Simulation summary

When EuRh2Ge2 [I4/mmm, No. 139] is calculated with r2SCAN, the on-site magnetic moment m_Eu is 6.77 μ_B.

We ran r2SCAN on Co3Ni12Pt [P4/mmm] and found that its on-site magnetic moment m_Pt is 0.31 μ_B.

We ran r2SCAN on Hf6FeSn2 [P-62m] and found that its on-site magnetic moment m_Fe is 1.38 μ_B.

We ran r2SCAN on Co8Al [I4/mmm, No. 139] and found that its on-site magnetic moment m_Al is -0.09 μ_B.

We ran r2SCAN on CeAuCd [P-62m, No. 189] and found that its on-site magnetic moment m_Ce is 1.05 μ_B.

We ran r2SCAN on ZrV6Sn4 [R-3m] and found that its on-site magnetic moment m_Zr is -0.03 μ_B.

When Cr3CoP4 [Pm, No. 6] is calculated with r2SCAN, the on-site magnetic moment m_Co is 0.58 μ_B.

When FePd8Zn2 [Immm, No. 71] is calculated with r2SCAN, the on-site magnetic moment m_Fe is 3.58 μ_B.

We ran r2SCAN on Ba8Ni2Cu [C2/m, No. 12] and found that its on-site magnetic moment m_Ni is 0.03 μ_B.